Simulation summary

isotropic Eliashberg theory in r²SCAN predicts that Ti6CN2 (P42/mnm) has a superconducting T$_{c}$ within the isotropic approximation to Eliashberg theory of 0.0 K. isotropic Eliashberg theory in r²SCAN predicts that hexagonal B4 Mg1 Na1 (P6/mmm) (spin-orbit: if heavy) has a superconducting T$_{c}$ within the isotropic approximation to Eliashberg theory of 20.9 K. isotropic Eliashberg theory in r²SCAN predicts that monoclinic C5 Nb5 Zr1 (C2/m) has a superconducting T$_{c}$ within the isotropic approximation to Eliashberg theory of 1.6 K. Eliashberg theory (on r²SCAN's linear response, with PBEsol's spin-orbit correction) predicts that Sr4Al2Ir2SbAsO6 (P4mm) (spin-orbit: if heavy) has a superconducting T$_{c}$ within the isotropic approximation to Eliashberg theory of 8.9 K, a r2SCAN superconducting critical temperature from the anisotropic Eliashberg equations with any spin–orbit coupling (SOC) correction applied of 9.3 K, an EPC constant λ of 1.29, an Allen-Dynes logarithmic average frequency ω$_{ln}$ (r2SCAN, any SOC correction included) of 8.7 meV, a r2SCAN electronic specific heat coefficient γ, including any spin-orbit correction of 24.87 mJ/(mol K²) and a clean-limit London penetration depth (r2SCAN, with any spin-orbit correction) of 143 nm.